First-principles data

formula	symmetry	system	theory	work of cleavage [meV Å⁻²]	isotropic surface stress f (tensile positive) [N/m]
BaSn2O4H2	#11	(001) slab, terminated by Sn over Sn and H	r²SCAN+rVV10	34.8	0.2